With r²SCAN+U, we obtain for Na₂Li₂NiF₆ (space group P3̄1m) a quadrupole coupling size (Li) of 0.083 MHz, a highest NQR line (Li) of 0.041 MHz, a field gradient Vzz (Ni) of 0.197 ×10²¹ V/m², a field gradient's asymmetry (Ni) of 0.00, a quadrupole coupling size (Ni) of 0.773 MHz and a highest NQR line (Ni) of 0.386 MHz.

With DFT-HSE06, we obtain for Cs2S5 (space group P212121) a calculated band gap of 2.7 eV.

With DFT-r2SCAN, we obtain for Mg₈AuGa₂ (space group Immm) a unscreened plasma energy of free electrons of 5.07 eV, a least unscreened plasma energy over polarisations of 4.87 eV, a lowest plasmon of 12.05 eV, a plasmonic quality −ε1/ε2 at 633 nm of 0.46, a sunlight absorbed by an opaque piece of 29 % and a daylight through a 10 nm film of 11 %.

Calculations on Ca₂LaSe₃ (space group Immm) with r²SCAN+rVV10 yield a mean Bader basin volume (Ca) of 14.0 Å³, a mean Bader basin volume (La) of 22.9 Å³ and a mean Bader basin volume (Se) of 36.1 Å³.

Calculations on Cu₂CdSiSe₂S₂ (space group C2) with r²SCAN+SOC (remark: The undoped crystal's own electrons and holes change the coefficient by 10 μV/K or more up to 10¹⁸ per cm³ at 900 K, and the second set's often at heavier doping and lower temperature too. Those values hang on the gap, and on giving electrons and holes the same relaxation time. r2SCAN usually makes a gap too narrow. HSE06 gives these bands a gap of 1.85 eV) yield a undoped conductivity over relaxation time (600 K) of 0.00020 ×10¹⁸ per Ω m s and a undoped conductivity over relaxation time (900 K) of 0.013 ×10¹⁸ per Ω m s.

With DFT-r2SCAN, we obtain for double perovskite La₂MgGeO₆ a hole mass (in the ab plane) of 2.5 m_e and a hole mass (along c) of 1.3 m_e.

With r²SCAN+U, we obtain for MgFe₂O(PO₄)₂ (space group Pnma) a density of 3.57 g/cm³ and an energy above competing phases of 41 meV/atom.

Calculations on Mn2Ni3As (space group R-3m) with DFT-r2SCAN yield a nearest neighbours (Ni–As) of 2.32 Å and a nearest neighbours (Mn–Ni) of 2.71 Å.

Calculations on BaCaTi₂O₆ (space group Amm2) with DFT-r2SCAN yield an electron mass (along a) of 0.57 m_e, an electron mass (along b) of 0.58 m_e and an electron mass (along c) of 31 m_e.

Calculations on Co on the Ca site (CoCa) in calcium oxide with DFT-HSE06 yield a transition level above valence band (+1/0) of 1.31 eV, a transition level below conduction band (+1/0) of 4.01 eV, a transition level above valence band (0/-1) of 3.83 eV and a transition level below conduction band (0/-1) of 1.49 eV.

With HSE06+SOC, we obtain for conduction electrons in CuAl₃P₂Se₂ (space group P4̄m2) a Seebeck coefficient at 900 K (doping 1e+18 per cm³) of -616 μV/K, a Seebeck coefficient at 900 K (doping 1e+19 per cm³) of -418 μV/K, a Seebeck coefficient at 900 K (doping 1e+20 per cm³) of -228 μV/K and a Seebeck coefficient at 900 K (doping 1e+21 per cm³) of -81 μV/K.

With the study of a defect (r²SCAN+rVV10, against HSE06's band edges, with one trapped carrier's self-interaction removed), we obtain for Al on the Si site (AlSi) in Zn₁₂Sn₅Si₇N₂₄ (space group P1) a defect's formation energy in mid-gap, under the growth that favours it of 0.21 eV.

Calculations on SrHgSiS₄ (space group Pnn2) with r²SCAN+rVV10 yield a density of 4.42 g/cm³, an energy above competing phases of -15 meV/atom and a cohesive energy of 4.00 eV/atom.

Calculations on YPt₂Ga₃ (space group P6/mmm) with DFT-r2SCAN yield a mean Bader basin volume (Y) of 15.7 Å³, a mean Bader basin volume (Pt) of 21.4 Å³ and a mean Bader basin volume (Ga) of 15.4 Å³.

Calculations on an InGaAs₂ (112) [P4̄m2] [zincblende (110)]/AgInS₂ (110) [I4̄2d] junction, fit 2 with DFT-HSE06 (remark: not checked against measurements) yield a valence offset (film less substrate) of 0.94 eV and a conduction offset (film less substrate) of 0.07 eV.

Calculations on iron monoaluminide (space group Cmcm) with DFT-r2SCAN yield a net magnetic moment of 1.1 μB/atom.